DFT results

Compound	Symmetry	System	Method	Remark	Result
FeRh (110) on top of NiSi (001)	-	-	r²SCAN+rVV10	-	work of interfacial separation 3.73 J m-2; shortest distance across the interface 2.30 Å; contact potential difference Φ(FeRh) − Φ(NiSi) 0.242 eV
Sc₃Sb₂O₂	C2/m	-	r2SCAN	-	imaginary part of the dielectric constant due to interband transitions at 0.5 eV 18; imaginary part of the dielectric constant due to interband transitions at 0.75 eV 3.8; imaginary part of the dielectric constant due to interband transitions at 1 eV 1.7; imaginary part of the dielectric constant due to interband transitions at 1.25 eV 4.1; imaginary part of the dielectric constant due to interband transitions at 1.5 eV 5.2; imaginary part of the dielectric constant due to interband transitions at 2 eV 9.8
Nb₂Au₃	I4/mmm	-	r2SCAN	-	CIELAB lightness L* 80; color coordinate a* -2; CIELAB b* (+ yellow, − blue) 4; chroma (C*ab) 4
ZrFeBC	P4/nmm	-	r2SCAN	-	magnetization M 0.00 μB/atom
K₃AuI₂	I4/mmm	-	LDA	-	compression modulus 16 GPa
Cs₂Cu₂Sb₂Se₅	P1̄	-	Boltzmann equation in r²SCAN+rVV10	-	r2SCAN BTE mode-averaged phonon linewidth normalized by frequency at 300 K 9.28 %
NbIr3	Pm-3m	(311) surface, 7.0 Å film	SCAN+rVV10	-	average DOS within approximately ±0.2 eV of the Fermi level 0.916 states/eV per atom
ordered In₀.₄Al₀.₆As₀.₄Sb₀.₆	R3m	(0001)-plane biaxial strain: -4.5%, cell clamped out of plane	SevenNet-0 (machine-learned potential)	-	wavenumber of the lowest-lying optical phonon at the Brillouin zone centre (negative if imaginary) 24.45 cm-1
Pnma Sr2Sn(100) on Fm-3m Li3Sb(100)	-	-	r²SCAN+rVV10 with HSE06 band edges	-	valence band offset of Sr₂Sn with respect to Li₃Sb 0.20 eV; conduction band offset of Sr₂Sn with respect to Li₃Sb -0.31 eV
Y₄GaSi₃	Pmm2	-	r2SCAN	-	second-order elastic constant C11 179 GPa; second-order elastic constant C12 58.3 GPa; second-order elastic constant C13 27.7 GPa; second-order elastic constant C22 153 GPa; second-order elastic constant C23 47.0 GPa; second-order elastic constant C33 189 GPa
V₂Co₉Ga	P4/mmm	-	r2SCAN	-	fractional change in magnetic moment per fractional change in volume 1.66; bulk modulus −V(∂P/∂V) 204 GPa
Zn₄(P₂S₆)₃	C2/m	holes	r²SCAN + spin-orbit coupling	-	900 K Seebeck coefficient when doped to 1e+18 carriers per cubic centimeter 707 uV/K; 900 K Seebeck coefficient when doped to 1e+19 carriers per cubic centimeter 508 uV/K; 900 K Seebeck coefficient when doped to 1e+20 carriers per cubic centimeter 310 uV/K; 900 K Seebeck coefficient when doped to 1e+21 carriers per cubic centimeter 115 uV/K
CaPtGa	P6₃/mmc	-	r2SCAN	-	Vzz(Ca) -1.52 ×10²¹ V/m²; ηQ(Ca) 0.00; absolute value of eQV_zz/h at the calcium nucleus 1.50 MHz; highest ν_NQR(Ca) 0.321 MHz; Vzz(Ga) 15.9 ×10²¹ V/m²; ηQ(Ga) 0.00
Mg₂ZnMoN₄	I4̄2m	-	r2SCAN	-	Vzz(N) 1.87 ×10²¹ V/m²; ηQ(N) 0.31; absolute value of eQV_zz/h at the nitrogen nucleus 0.926 MHz; highest ν_NQR(N) 0.767 MHz
(102̄) Tm₂OS₂ surface	P2₁/c	top layer S, then Tm	r2SCAN	4f levels left out	isotropic surface stress f (tensile positive) 1.2 N/m
MgTe	F-43m	temperature: 300	r2SCAN	-	r2SCAN-BTE phonon thermal conductivity at 300 K, maximised over all directions 18.07 W/mK; direction-averaged phonon thermal conductivity of the isotopically pure crystal at 300 K from the Boltzmann transport equation with r2SCAN 19.16 W/mK; four-phonon contribution to the total scattering rate of heat-carrying phonons at 300 K (BTE, r2SCAN) 18.9 %; Λ50 at 300 K (phonon BTE, r2SCAN) 122.4 nm; lattice thermal conductivity along the a axis at 300 K from the Boltzmann transport equation with r2SCAN 18.07 W/mK; κ_lat,b (300 K, BTE, r2SCAN) 18.07 W/mK
WPd₂Au	P4/mmm	-	r2SCAN	-	imaginary part of the dielectric constant due to interband transitions at 0.5 eV 65; imaginary part of the dielectric constant due to interband transitions at 0.75 eV 46; imaginary part of the dielectric constant due to interband transitions at 1 eV 35; imaginary part of the dielectric constant due to interband transitions at 1.25 eV 28; imaginary part of the dielectric constant due to interband transitions at 1.5 eV 26; imaginary part of the dielectric constant due to interband transitions at 2 eV 19
KAg₂SnF₈	P2/m	-	r2SCAN	-	shortest Sn–F bond length 1.97 Å; shortest Ag–F bond length 2.19 Å; shortest K–F bond length 2.60 Å
Mn₂CrGa	Fm3̄m	-	r2SCAN	-	shear modulus 50.6 GPa; E 129 GPa; Poisson's ratio σ 0.27; volumetric mass density 6.64 g/cm3; bulk modulus −V(∂P/∂V) 93.6 GPa; universal elastic anisotropy index 3.2
RbBS₃	P2₁/c	-	r²SCAN+rVV10	-	volumetric mass density 2.79 g/cm3; decomposition energy ΔEd (compound minus competing phases) -10 meV atom⁻¹; cohesive energy 4.13 eV/atom
Ca₂Al₂Sn₂O₉	Pbcn	interstitial hydrogen atom (Hᵢ), at the defect's most favorable μ limit	r²SCAN with HSE06 band edges	further charges may be stable	energy of formation for net charge +1 with the electron chemical potential at the VBM -2.24 eV; energy of formation for net charge -1 with the electron chemical potential at the VBM 7.00 eV
AgCdInSe3	Cm	Cd vacancy	r²SCAN+rVV10 with HSE06 band edges	further charges may be stable	no. of unpaired electrons for defect charge -1 1; no. of unpaired electrons for defect charge -2 0.00
Ag₂S	Cmcm	-	r2SCAN	-	average second-order on-site IFC of Ag atoms 60 N/m; average second-order on-site IFC of S atoms 112 N/m
CaBiFeTiO₆	R3	-	r²SCAN+U	-	volume 11.9 Å3/atom